DFT results

We ran isotropic Eliashberg theory in r2SCAN on Ti4CN3 [No. 166] and found that its isotropic Eliashberg T_c (r2SCAN, SOC-corrected where applicable) is 5.9 K.